First-principles data

Formula	Space group	System	Theory	Remark	Result
FrCsAgInCl6	F-43m	-	r²SCAN+D3(BJ)	-	total (electronic + ionic) dielectric constant 8.0
Ti6In2N	P-3m1	-	r2SCAN	-	modulus of rigidity 65.3 GPa; Young's modulus E 166 GPa; ν 0.27; mass density 6.00 g cm⁻³; bulk modulus B 119 GPa; universal anisotropy index A^U 0.32
niobium(II) oxide	Pm-3m	Sn in dilute solid solution	r2SCAN	it replaces Nb	dissolution enthalpy under solute-saturated conditions 2.77 eV; ΔV 6.6 Å³ per solute atom
Sc2Mn3Fe	Cmcm	-	r2SCAN	-	fractional change in magnetic moment per fractional change in volume 1.23; bulk modulus B 75.5 GPa
LaRu2RhB2	Cmmm	-	r2SCAN	metallic, and in good metals electrons carry most of the heat	electronic thermal conductivity from the Wiedemann–Franz law at 300 K 26 W/mK; Pugh's ductility index (B/G) 2.01; longitudinal speed of sound 6.18 km/s; transverse sound velocity 3.38 km/s; mean sound speed 3.77 km/s; θD 470 K; minimum lattice thermal conductivity κ_min 1.3 W/mK
Y3Mg7Pt4	C2/m	-	r2SCAN	-	formation enthalpy -0.78 eV/atom
Li2Ni3As	R-3m	-	PET-OMat-S (machine-learned potential)	-	lowest optical-branch frequency at the BZ center (negative for an imaginary mode) 104.2 cm^-1
β-plumbic oxide(1 0 0)	-	terminated by O over Pb	r2SCAN	-	E_surf 0.95 J m-2
Pd4NiAuIn6	I4/mmm	-	r2SCAN	-	B0 123 GPa
CdCl3	C2	-	HSE06	-	formation enthalpy -0.86 eV/atom
TmOI(001) with an Y3Ge5(010) overlayer	-	-	r²SCAN+rVV10	this method failed a lab check: work of separation	separation work 0.28 J m-2
VWMo2	P4/mmm	-	r2SCAN	-	calculated band gap 0.00 eV
Ca2AgSi3	Fmmm	-	r2SCAN	-	ħΩ_p 1.9 eV; square root of the mean-square Fermi velocity 0.49 ×10⁶ m/s; Allen–Dynes logarithmically averaged phonon energy 20 meV; λ-weighted rms phonon frequency √⟨ω²⟩ 27 meV; λ⟨(ħω)²⟩ 100 meV²; λ-weighted median phonon energy 18 meV
Tl2HfSe3	P2_1/m	H interstitial, defect formation energy minimized over growth conditions	r²SCAN+rVV10 with HSE06 band edges	-	ΔHf (EF = E_VBM + Eg/2) 1.45 eV
PdGeO4	C2/m	600 K	r²SCAN+rVV10	-	size of cubic forces relative to harmonic forces in per cent for classical thermal motion 16; percentage contribution of four-phonon processes to the scattering of heat-carrying phonons 6; coherence contribution to lattice thermal conductivity in percent 1
Mg2GeS4	Fd-3m	-	rSCAN	-	electron effective mass m* 0.16 m_0
H-type lanthanum pyrosilicate	-	-	r2SCAN	-	frequency of the strongest Raman-active phonon 335 cm^-1; percentage contribution of the strongest mode to the total integrated Raman intensity 8; scattering efficiency of the strongest Raman line 21 ×10⁻⁹ per cm per sr; Raman efficiency summed over all modes 270 ×10⁻⁹ per cm per sr; average high-frequency dielectric constant ε∞ 3.46
RbNaBa2P2	P-4m2	-	PBEsol	-	formation enthalpy -0.68 eV/atom
erbium stannate pyrochlore	-	300 K	r2SCAN	-	frequency at which the normalised accumulated lattice thermal conductivity reaches 50% 48 cm^-1; frequency at which the normalised accumulated lattice thermal conductivity reaches 90% 239 cm^-1
cesium ruthenate(VI)	Pnma	-	r²SCAN shifted to the HSE06 gap	-	calculated absorption edge offset above Eg 0.02 eV; photon energy at which the direct absorption coefficient reaches 10 μm⁻¹ 3.54 eV; direct contribution to the absorption coefficient at 589 nm 0.00 per μm; photovoltaic efficiency limit of a 0.5 μm film from direct optical transitions 4.7 %
ThMo6Se2S6	R-3	-	r2SCAN	-	magnetization M 0.00 μB per atom
amorphous Ge17Te83	-	-	r²SCAN+rVV10	a learned potential made the glass	ρ 5.494 g cm⁻³; elastic modulus 18.993 GPa; mean coordination 2.500; mean bond length 2.744 Å; formation energy 0.092 eV/atom
non-crystalline silicon aluminum oxide (Al/(Si+Al) = 0.43)	-	-	r²SCAN+rVV10	a learned potential made the glass	ρ 2.494 g cm⁻³; elastic modulus 84.6 GPa; average coordination number of the cations 4.11; mean bond length 1.693 Å; formation energy -3.02 eV/atom
CsNaOsO4	I-4	uniaxially strained by +1% along [001]	r2SCAN	-	volume 23.4 A^3/atom
Fm-3m TiN(100) on I4/mcm Mo2B(211)	-	-	r²SCAN+rVV10	-	separation work 2.57 J m-2; shortest distance across the interface 2.16 Å; contact potential across the interface -2.04 eV
In3SbSe2	I4/mmm	+1.6% uniaxial strain along [110]	PBEsol	-	lowest optical-branch frequency at the BZ center (negative for an imaginary mode) 16.23 cm^-1
BaLaNi10	Pmmm	-	r2SCAN	-	formation enthalpy -0.06 eV/atom
Ca2LaAu2	P4/mbm	-	r2SCAN	-	plasma energy ħω_p 2.81 eV; √⟨v_F²⟩ 3.45 ×10⁵ m/s; bulk resistivity × electron mean free path 23.9 ×10⁻¹⁶ Ω m²; ωp,min 2.53 eV; maximum plasma frequency 3.30 eV; resistivity × MFP along the best axis 18.4 ×10⁻¹⁶ Ω m²
Ag2Al2STe3	Pc	P1 ordering, 42% unlike pairs	PBEsol	-	harmonic average of the effective mass of holes over crystal directions 0.268 m_0; energy relative to the ordered C2 structure 7.909 meV per atom
zinc zirconate	R-3c	-	r²SCAN+rVV10	-	magnetization M 0.00 μB per atom
PtH2Cl6	C2/c	-	r²SCAN+rVV10	-	electron effective mass m* 24.00 m_0
CsScVI6	P312	-	HSE06	-	calculated band gap 2.99 eV